Computed values

HSEsol gives cubic CdRh2In in #225 a unit cell volume of 251.9 Å³, a number of formula units Z of 4 and a volume per atom of 15.74 Å³.
r2SCAN gives monoclinic Y3Ni4Sn2 in #12 a unit cell volume of 348.3 Å³ and a number of atoms in the cell of 18.
r2SCAN gives tetragonal ZrZn2Ge in #123 a unit cell volume of 65.60 Å³ and a number of formula units Z of 1.
r²SCAN+rVV10 gives monoclinic Ta3Ni4WTe4 in #10 a unit cell volume of 463.2 Å³ and a number of atoms in the cell of 24.
r²SCAN+rVV10 gives NaAlPo2 in I4/mcm a unit cell volume of 495.2 Å³ and a number of formula units Z of 4.
LDA predicts that B1 strontia has a unit cell volume of 129.9 Å³ and a number of atoms in the cell of 8.
PET-OMat-S (machine-learned potential) predicts that tetragonal NiCoPtAl3 in #99 has a unit cell volume of 76.71 Å³, a number of atoms in the cell of 6 and a volume per atom of 12.79 Å³.
r2SCAN gives monoclinic Sc8RuCu2 in #12 a unit cell volume (22 atoms) of 444.8 Å³.
PBEsol gives rhombohedral MgZnO2 in #166 a unit cell volume (hexagonal axes) of 114.5 Å³ and a number of formula units Z of 3.
r²SCAN+rVV10 predicts that CsYCdTe3 in Cmcm has a unit cell volume (Z = 4) of 886.8 Å³.
r2SCAN predicts that tetragonal LiSc2GaO in #123 has a unit cell volume (Z = 1) of 74.30 Å³.
r2SCAN predicts that tetragonal Sr4PbS5 in #87 has a unit cell volume (Z = 2) of 549.5 Å³ and a volume per atom of 27.48 Å³.
PBEsol predicts that cubic aluminium phosphide has a unit cell volume (Z = 4) of 163.6 Å³ and a volume per atom of 20.45 Å³.
r²SCAN+U predicts that monoclinic ferrous orthophosphate in #14 has a unit cell volume (Z = 2) of 336.7 Å³ and a volume per atom of 12.95 Å³.
r2SCAN gives trigonal Cu7Pd2 in #162 a unit cell volume of 111.6 Å³, a number of atoms in the cell of 9 and a volume per atom of 12.40 Å³.
r2SCAN gives Ga4Bi3As in R3m a unit cell volume (hexagonal axes) of 711.7 Å³ and a number of formula units Z of 3.
SevenNet-0 (machine-learned potential) predicts that tetragonal VMn3Pd12 in #123 has a unit cell volume of 243.0 Å³, a number of formula units Z of 1 and a volume per atom of 15.19 Å³.
r2SCAN predicts that tetragonal Zr2MoAu in #123 has a unit cell volume of 76.86 Å³ and a number of formula units Z of 1.
HSEsol+SOC predicts that monoclinic Hf4PdIn in #10 has a unit cell volume of 122.1 Å³ and a number of atoms in the cell of 6.
PBEsol gives Ti2Pd2GeSi in R3m a unit cell volume (hexagonal axes) of 599.8 Å³ and a number of formula units Z of 6.
r2SCAN gives LiGdO2 in Pnma a unit cell volume (16 atoms) of 206.7 Å³ and a volume per atom of 12.92 Å³.
LAK gives hexagonal TiMn2 in #194 a unit cell volume (Z = 4) of 187.9 Å³.
PET-OMat-S (machine-learned potential) predicts that tetragonal Mn3Co3Ga2 in #115 has a unit cell volume of 99.16 Å³, a number of atoms in the cell of 8 and a volume per atom of 12.40 Å³.
PET-OMat-S (machine-learned potential) gives monoclinic CuAg3Sb4 in #8 a unit cell volume (Z = 2) of 360.8 Å³.
r2SCAN predicts that Li2Pb2O5 in P21/m has a unit cell volume (Z = 2) of 239.9 Å³.
r2SCAN gives FeCo2RhPd2 in Amm2 a unit cell volume of 159.0 Å³ and a number of atoms in the cell of 12.
AM05 predicts that orthorhombic YBO2Se in #36 has a unit cell volume of 384.5 Å³, a number of formula units Z of 4 and a volume per atom of 19.22 Å³.
r2SCAN gives rhombohedral Mg5B4 in #166 a unit cell volume (hexagonal axes, 81 atoms) of 1108 Å³.
MACE-MPA-0 (machine-learned potential) gives monoclinic MgHg2SSe2 in #8 a unit cell volume of 340.4 Å³ and a number of formula units Z of 2.
PBE gives rhombohedral Co3NiSi8 in #166 a unit cell volume (hexagonal axes) of 464.4 Å³, a number of atoms in the cell of 36 and a volume per atom of 12.90 Å³.
r²SCAN+rVV10 predicts that Mg2Al2Po5 in P-3m1 has a unit cell volume (9 atoms) of 293.0 Å³.
PET-OMAD-S (machine-learned potential) gives AlBP2 in R3m a unit cell volume (hexagonal axes) of 189.3 Å³ and a number of atoms in the cell of 12.